Computed values

| Formula | Symmetry | Functional | Remark | Result |
|---|---|---|---|---|
| Gd5Pd3Ni6As7 | P-6 | PBE+U | - | unit-cell volume (21 atoms) 367.7 Å³ |
| Zn3PI3 | Pm | WC | - | unit cell volume (7 atoms) 207.5 Å³; volume per atom 29.64 Å³ |
| ZnSiSb2 | R3m | r2SCAN+rVV10 | - | cell volume (hexagonal axes) 328.0 Å³; number of atoms in the cell 12 |
| ScHf3N4 | Pm-3m | DFT (LDA) | - | conventional cell volume 88.32 Å³; number of atoms in the cell 8 |
| Cs2InH4F | P4/mmm | SevenNet-0 (machine-learned potential) | - | unit cell volume (8 atoms) 189.8 Å³ |
| RuRhSn4 | I422 | hybrid DFT (HSE06) | - | cell volume V (Z = 2) 231.9 Å³ |
| SrRh2Zn2 | I4/mmm | DFT (r2SCAN) | - | unit-cell volume 189.1 Å³; number of formula units Z 2 |
| Cs2AgAuTe2 | P-6m2 | DFT (r2SCAN) | - | unit cell volume (Z = 1) 224.1 Å³ |
| β-diplatinum silicide | - | CHGNet 0.3.0 (machine-learned potential) | doubtful: it relaxed to a cell whose proportions differ from the given one's by over 8% | cell volume V 135.8 Å³; number of atoms in the cell 9 |
| ordered HfZrTa0.5Nb0.5N3 | Amm2 | DFT (r2SCAN) | - | conventional cell volume 275.4 Å³; number of atoms in the cell 24 |
| V5Pd | Cmmm | DFT-PBEsol | - | cell volume V (Z = 2) 157.8 Å³ |
| Li2AgBiS4 | I-42m | optB88-vdW | - | volume of the conventional unit cell 372.3 Å³; number of atoms in the cell 16 |
| MnCr2SiSe6 | R3 | DFT-PBEsol | - | conventional cell volume (hexagonal axes, Z = 3) 578.4 Å³; volume per atom 19.28 Å³ |
| InPS4 | I-4 | MACE-MPA-0 (machine-learned potential) | - | unit-cell volume 305.8 Å³; number of formula units Z 2 |
| fcc nickel | - | TPSS | - | unit cell volume 41.93 Å³; number of atoms in the cell 4 |
| VCd3Ga3 | R-3m | DFT-PBEsol | - | cell volume V (hexagonal axes, Z = 3) 385.8 Å³ |
| MgBeZn2Te4 | R3m | MACE-MPA-0 (machine-learned potential) | - | cell volume (hexagonal axes) 700.6 Å³; number of atoms in the cell 24; volume per atom 29.19 Å³ |
| Ti6IrAl | Amm2 | DFT (r2SCAN) | - | conventional cell volume (16 atoms) 260.2 Å³ |
| Pm4C2O | R-3m | rev-vdW-DF2 | - | unit cell volume (hexagonal axes, 21 atoms) 429.0 Å³ |
| Ca6S5 | C2/m | N12 | - | unit cell volume 528.0 Å³; number of formula units Z 2 |
| MgCu3H | Pm-3m | DFT (r2SCAN) | - | cell volume V 54.80 Å³; number of formula units Z 1; volume per atom 10.96 Å³ |
| In3GaN4 | Pm | DFT-PBEsol | - | conventional cell volume 230.0 Å³; number of atoms in the cell 16; volume per atom 14.37 Å³ |
| scandium(III) telluride (Sc2Te3) | R-3c | PET-OMAD-S (machine-learned potential) | - | unit-cell volume (hexagonal axes) 878.7 Å³; number of formula units Z 6; volume per atom 29.29 Å³ |
| Ti3Co2Cu | P-3m1 | DFT (r2SCAN) | - | unit cell volume (6 atoms) 82.48 Å³; volume per atom 13.75 Å³ |